Calculated properties

With r2SCAN+rVV10, we obtain for ordered Hg₀.₅Zn₀.₅Te in Pna2₁ an elastic stiffness constant C44 of 15.0 GPa, an elastic stiffness constant C55 of 14.9 GPa and an elastic stiffness constant C66 of 17.3 GPa.

With r²SCAN, we obtain for MnScSi in P4/nmm a net magnetic moment μ of 0.0 μB per atom.

With r²SCAN, we obtain for MoNb₂Ta in F4̄3m a formation energy from the elements of -0.1 eV/atom.

With r²SCAN, we obtain for ScAgSn in F-43m a D(EF) of 0.12 per eV per atom.

Calculations on the (101) face of Pb₂AlHf₅ in I4/mcm (thickness t = 12.3 Å) with optPBE-vdW (remark: doubtful: it includes the strain energy of another functional's geometry) yield a γ_surf of 1.6 J m-2.

Calculations on Sn₂Sr₃O₅S₂ in I4/mmm with r2SCAN+rVV10 yield an atomic volume of 16 Å³/atom.

Calculations on Sr₂AtO₆H in P1 with r²SCAN yield an atomic volume of 14 Å³/atom.

With r²SCAN, we obtain for NbZrC in P4/nmm (spin-orbit: if heavy) an ω_log (r2SCAN, with any SOC correction) of 17.3 meV, a clean-limit London penetration depth (r2SCAN, with any spin-orbit correction) of 68 nm, a ξ0 (clean limit, r2SCAN + any SOC correction) of 27 nm, a superconducting gap variation across the Fermi surface (r2SCAN, SOC-corrected where applicable) of 72 % and a λep⟨(ħω)²⟩ in r²SCAN, including any correction for spin–orbit coupling of 578 meV².